First-principles data

Electrons in Ba2LaBiO6 in C2/m was studied in HSE06 + spin-orbit coupling, where its thermopower at room temperature for a doping level of 1e+18 cm⁻³ equals -393 uV/K, its thermopower at room temperature for a doping level of 1e+19 cm⁻³ equals -204 uV/K, its thermopower at room temperature for a doping level of 1e+20 cm⁻³ equals -82 uV/K and its thermopower at room temperature for a doping level of 1e+21 cm⁻³ equals -33 uV/K.
Free carriers (electrons) in trigonal Zn2TeSe in P3m1 was studied in HSE06 + spin-orbit coupling, where its thermopower at room temperature for a doping level of 1e+18 cm⁻³ equals -249 uV/K, its thermopower at room temperature for a doping level of 1e+19 cm⁻³ equals -91 uV/K and its thermopower at room temperature for a doping level of 1e+20 cm⁻³ equals -25 uV/K.
Within HSE06 + spin-orbit coupling, holes in monoclinic YP7 in P2_1/c is found to have a thermopower at room temperature for a doping level of 1e+18 cm⁻³ of 578 uV/K, a thermopower at room temperature for a doping level of 1e+19 cm⁻³ of 381 uV/K, a thermopower at room temperature for a doping level of 1e+20 cm⁻³ of 189 uV/K and a thermopower at room temperature for a doping level of 1e+21 cm⁻³ of 42 uV/K.
Free carriers (electrons) in alpha-NaFeO2-type SrHfN2 in R-3m was studied in HSE06 + spin-orbit coupling, where its thermopower at room temperature for a doping level of 1e+18 cm⁻³ equals -461 uV/K, its thermopower at room temperature for a doping level of 1e+19 cm⁻³ equals -267 uV/K, its thermopower at room temperature for a doping level of 1e+20 cm⁻³ equals -101 uV/K and its thermopower at room temperature for a doping level of 1e+21 cm⁻³ equals -25 uV/K.
Within HSE06 + spin-orbit coupling, holes in cubic AgIn5S8 in F-43m is found to have a thermopower at room temperature for a doping level of 1e+18 cm⁻³ of 749 uV/K, a thermopower at room temperature for a doping level of 1e+19 cm⁻³ of 551 uV/K, a thermopower at room temperature for a doping level of 1e+20 cm⁻³ of 352 uV/K and a thermopower at room temperature for a doping level of 1e+21 cm⁻³ of 155 uV/K.
Free carriers (electrons) in monoclinic RbC4N5 in P2_1/c was studied in HSE06 + spin-orbit coupling (remark: The electrons are so heavy that they may hop rather than move in bands, which the calculation assumes), where its thermopower at room temperature for a doping level of 1e+18 cm⁻³ equals -701 uV/K, its thermopower at room temperature for a doping level of 1e+19 cm⁻³ equals -502 uV/K, its thermopower at room temperature for a doping level of 1e+20 cm⁻³ equals -302 uV/K and its thermopower at room temperature for a doping level of 1e+21 cm⁻³ equals -93 uV/K.
Within HSE06 + spin-orbit coupling, free carriers (electrons) in ilmenite CdTiO3 in R-3 is found to have a thermopower at room temperature for a doping level of 1e+18 cm⁻³ of -720 uV/K, a thermopower at room temperature for a doping level of 1e+19 cm⁻³ of -521 uV/K, a thermopower at room temperature for a doping level of 1e+20 cm⁻³ of -323 uV/K and a thermopower at room temperature for a doping level of 1e+21 cm⁻³ of -127 uV/K.
Holes in BaHBr in P4/nmm was studied in HSE06 + spin-orbit coupling, where its thermopower at room temperature for a doping level of 1e+18 cm⁻³ equals 514 uV/K, its thermopower at room temperature for a doping level of 1e+19 cm⁻³ equals 318 uV/K, its thermopower at room temperature for a doping level of 1e+20 cm⁻³ equals 142 uV/K and its thermopower at room temperature for a doping level of 1e+21 cm⁻³ equals 45 uV/K.
Holes in tetragonal Ba3In2O5Te in P4/mmm was studied in HSE06 + spin-orbit coupling, where its thermopower at room temperature for a doping level of 1e+18 cm⁻³ equals 486 uV/K, its thermopower at room temperature for a doping level of 1e+19 cm⁻³ equals 288 uV/K, its thermopower at room temperature for a doping level of 1e+20 cm⁻³ equals 102 uV/K and its thermopower at room temperature for a doping level of 1e+21 cm⁻³ equals 73 uV/K.
Within r2SCAN + spin-orbit coupling, holes in monoclinic CaVF7 in P2_1/m (remark: The holes are so heavy that they may hop rather than move in bands, which the calculation assumes) is found to have a thermopower at room temperature for a doping level of 1e+18 cm⁻³ of 779 uV/K, a thermopower at room temperature for a doping level of 1e+19 cm⁻³ of 581 uV/K, a thermopower at room temperature for a doping level of 1e+20 cm⁻³ of 384 uV/K and a thermopower at room temperature for a doping level of 1e+21 cm⁻³ of 191 uV/K.
Holes in TbRhSi3 in I4mm was studied in HSE06, where its thermopower at room temperature for a doping level of 1e+18 cm⁻³ equals 2 uV/K, its thermopower at room temperature for a doping level of 1e+19 cm⁻³ equals 2 uV/K, its thermopower at room temperature for a doping level of 1e+20 cm⁻³ equals 2 uV/K and its thermopower at room temperature for a doping level of 1e+21 cm⁻³ equals 1 uV/K.
Within HSE06 + spin-orbit coupling, free carriers (electrons) in zavaritskite (BiOF) is found to have a thermopower at room temperature for a doping level of 1e+18 cm⁻³ of -438 uV/K, a thermopower at room temperature for a doping level of 1e+19 cm⁻³ of -244 uV/K, a thermopower at room temperature for a doping level of 1e+20 cm⁻³ of -86 uV/K and a thermopower at room temperature for a doping level of 1e+21 cm⁻³ of -20 uV/K.
Holes in Li2In2GeS6 in Cc was studied in HSE06 + spin-orbit coupling, where its thermopower at room temperature for a doping level of 1e+18 cm⁻³ equals 545 uV/K, its thermopower at room temperature for a doping level of 1e+19 cm⁻³ equals 351 uV/K, its thermopower at room temperature for a doping level of 1e+20 cm⁻³ equals 184 uV/K and its thermopower at room temperature for a doping level of 1e+21 cm⁻³ equals 75 uV/K.
Holes in YRhGe2 in Immm was studied in r2SCAN + spin-orbit coupling (remark: The undoped crystal's own electrons and holes change the coefficient by 10 μV/K or more up to 10²¹ per cm³ at 300 K, up to 10²¹ at 600 K and up to 10²¹ at 900 K, and the second set's often at heavier doping and lower temperature too. Those values, of which some even have their sign reversed, hang on the overlap, and on giving electrons and holes the same relaxation time), where its thermopower at room temperature for a doping level of 1e+18 cm⁻³ equals -3 uV/K, its thermopower at room temperature for a doping level of 1e+19 cm⁻³ equals -3 uV/K, its thermopower at room temperature for a doping level of 1e+20 cm⁻³ equals -3 uV/K and its thermopower at room temperature for a doping level of 1e+21 cm⁻³ equals -1 uV/K.
Within r2SCAN + spin-orbit coupling, holes in tetragonal Hf3GeO8 in I-42m is found to have a thermopower at room temperature for a doping level of 1e+18 cm⁻³ of 683 uV/K, a thermopower at room temperature for a doping level of 1e+19 cm⁻³ of 486 uV/K, a thermopower at room temperature for a doping level of 1e+20 cm⁻³ of 294 uV/K and a thermopower at room temperature for a doping level of 1e+21 cm⁻³ of 147 uV/K.
Within r2SCAN + spin-orbit coupling, electrons in Ge2Se3S in Cm is found to have a thermopower at room temperature for a doping level of 1e+18 cm⁻³ of -411 uV/K, a thermopower at room temperature for a doping level of 1e+19 cm⁻³ of -220 uV/K and a thermopower at room temperature for a doping level of 1e+20 cm⁻³ of -73 uV/K.
Holes in half-Heusler MgCuSb was studied in r2SCAN + spin-orbit coupling (remark: The undoped crystal's own electrons and holes change the coefficient by 10 μV/K or more up to 10²¹ per cm³ at 300 K, up to 10²¹ at 600 K and up to 10²¹ at 900 K, and the second set's often at heavier doping and lower temperature too. Those values hang on the overlap, and on giving electrons and holes the same relaxation time. r2SCAN can close a real gap. HSE06 gives these bands no gap), where its thermopower at room temperature for a doping level of 1e+18 cm⁻³ equals 0 uV/K, its thermopower at room temperature for a doping level of 1e+19 cm⁻³ equals 0 uV/K, its thermopower at room temperature for a doping level of 1e+20 cm⁻³ equals 1 uV/K and its thermopower at room temperature for a doping level of 1e+21 cm⁻³ equals 11 uV/K.
Holes in monoclinic C9H9Br2CuN2 in C2/m was studied in r2SCAN + spin-orbit coupling (remark: The undoped crystal's own electrons and holes change the coefficient by 10 μV/K or more up to 10¹⁹ per cm³ at 300 K, up to 10²¹ at 600 K and up to 10²¹ at 900 K, and the second set's often at heavier doping and lower temperature too. Those values, of which some even have their sign reversed, hang on the gap, and on giving electrons and holes the same relaxation time. r2SCAN usually makes a gap too narrow. HSE06 gives these bands a gap of 1.19 eV; The holes are so heavy that they may hop rather than move in bands, which the calculation assumes), where its thermopower at room temperature for a doping level of 1e+18 cm⁻³ equals -200 uV/K, its thermopower at room temperature for a doping level of 1e+19 cm⁻³ equals 433 uV/K, its thermopower at room temperature for a doping level of 1e+20 cm⁻³ equals 388 uV/K and its thermopower at room temperature for a doping level of 1e+21 cm⁻³ equals 185 uV/K.
Holes in ilmenite CdSnO3 was studied in HSE06 + spin-orbit coupling, where its thermopower at room temperature for a doping level of 1e+18 cm⁻³ equals 823 uV/K, its thermopower at room temperature for a doping level of 1e+19 cm⁻³ equals 625 uV/K, its thermopower at room temperature for a doping level of 1e+20 cm⁻³ equals 427 uV/K and its thermopower at room temperature for a doping level of 1e+21 cm⁻³ equals 230 uV/K.
Within HSE06 + spin-orbit coupling, free carriers (electrons) in orthorhombic MgZn2S3 in Imm2 is found to have a thermopower at room temperature for a doping level of 1e+18 cm⁻³ of -302 uV/K, a thermopower at room temperature for a doping level of 1e+19 cm⁻³ of -127 uV/K and a thermopower at room temperature for a doping level of 1e+20 cm⁻³ of -33 uV/K.
Within r2SCAN + spin-orbit coupling, holes in monoclinic Zr3O3N2 in Cm is found to have a thermopower at room temperature for a doping level of 1e+18 cm⁻³ of 685 uV/K, a thermopower at room temperature for a doping level of 1e+19 cm⁻³ of 486 uV/K, a thermopower at room temperature for a doping level of 1e+20 cm⁻³ of 290 uV/K and a thermopower at room temperature for a doping level of 1e+21 cm⁻³ of 100 uV/K.
Holes in clinopyroxene ZnSiO3 in C2/c was studied in HSE06 + spin-orbit coupling, where its thermopower at room temperature for a doping level of 1e+18 cm⁻³ equals 702 uV/K, its thermopower at room temperature for a doping level of 1e+19 cm⁻³ equals 505 uV/K, its thermopower at room temperature for a doping level of 1e+20 cm⁻³ equals 314 uV/K and its thermopower at room temperature for a doping level of 1e+21 cm⁻³ equals 155 uV/K.
Holes in BiCuSnS4 in Imma was studied in HSE06 + spin-orbit coupling, where its thermopower at room temperature for a doping level of 1e+18 cm⁻³ equals 599 uV/K, its thermopower at room temperature for a doping level of 1e+19 cm⁻³ equals 421 uV/K, its thermopower at room temperature for a doping level of 1e+20 cm⁻³ equals 231 uV/K and its thermopower at room temperature for a doping level of 1e+21 cm⁻³ equals 72 uV/K.
Within HSE06 + spin-orbit coupling, free carriers (electrons) in trigonal SrGe2 is found to have a thermopower at room temperature for a doping level of 1e+18 cm⁻³ of -21 uV/K, a thermopower at room temperature for a doping level of 1e+19 cm⁻³ of -21 uV/K, a thermopower at room temperature for a doping level of 1e+20 cm⁻³ of -25 uV/K and a thermopower at room temperature for a doping level of 1e+21 cm⁻³ of -23 uV/K.
Within HSE06 + spin-orbit coupling, electrons in Ag3TaS4 in P-43m is found to have a thermopower at room temperature for a doping level of 1e+18 cm⁻³ of -461 uV/K, a thermopower at room temperature for a doping level of 1e+19 cm⁻³ of -272 uV/K, a thermopower at room temperature for a doping level of 1e+20 cm⁻³ of -150 uV/K and a thermopower at room temperature for a doping level of 1e+21 cm⁻³ of -73 uV/K.
Within r2SCAN + spin-orbit coupling, free carriers (electrons) in monoclinic Ca2VN3 in C2/c is found to have a thermopower at room temperature for a doping level of 1e+18 cm⁻³ of -660 uV/K, a thermopower at room temperature for a doping level of 1e+19 cm⁻³ of -462 uV/K, a thermopower at room temperature for a doping level of 1e+20 cm⁻³ of -264 uV/K and a thermopower at room temperature for a doping level of 1e+21 cm⁻³ of -80 uV/K.
Free carriers (electrons) in monoclinic MgInF3 in C2/m was studied in HSE06 + spin-orbit coupling, where its thermopower at room temperature for a doping level of 1e+18 cm⁻³ equals -577 uV/K, its thermopower at room temperature for a doping level of 1e+19 cm⁻³ equals -380 uV/K and its thermopower at room temperature for a doping level of 1e+20 cm⁻³ equals -196 uV/K.
Free carriers (electrons) in orthorhombic WCoB in Pnma was studied in r2SCAN + spin-orbit coupling (remark: The undoped crystal's own electrons and holes change the coefficient by 10 μV/K or more up to 10²¹ per cm³ at 300 K, up to 10²¹ at 600 K and up to 10²¹ at 900 K, and the second set's often at heavier doping and lower temperature too. Those values hang on the overlap, and on giving electrons and holes the same relaxation time. r2SCAN can close a real gap. HSE06 gives these bands no gap), where its thermopower at room temperature for a doping level of 1e+18 cm⁻³ equals -5 uV/K, its thermopower at room temperature for a doping level of 1e+19 cm⁻³ equals -5 uV/K, its thermopower at room temperature for a doping level of 1e+20 cm⁻³ equals -5 uV/K and its thermopower at room temperature for a doping level of 1e+21 cm⁻³ equals -9 uV/K.
Free carriers (electrons) in hexagonal Ba4Nb2O9 in P6_3/m was studied in r2SCAN + spin-orbit coupling, where its thermopower at room temperature for a doping level of 1e+18 cm⁻³ equals -610 uV/K, its thermopower at room temperature for a doping level of 1e+19 cm⁻³ equals -412 uV/K, its thermopower at room temperature for a doping level of 1e+20 cm⁻³ equals -218 uV/K and its thermopower at room temperature for a doping level of 1e+21 cm⁻³ equals -65 uV/K.